Computed values

crystal & space group & theory & result \\
\hline
C$_{5}$H$_{10}$N$_{2}$F$_{2}$ & C2/c & hybrid DFT (HSE06) & calculated direct band gap 6.82 eV \\
CaSr$_{4}$O$_{5}$ & R$\bar{3}$m & hybrid DFT (HSE06) & calculated direct band gap 4.98 eV; calculated energy gap including spin-orbit interaction 4.80 eV \\
ilmenite TiCoO$_{3}$ & - & hybrid DFT (HSE06) & calculated direct band gap 3.77 eV \\
RbLi6SbO6 & R-3m & hybrid DFT (HSE06) & calculated direct band gap 5.21 eV; calculated energy gap including spin-orbit interaction 5.21 eV; calculated direct band gap with SOC 5.21 eV \\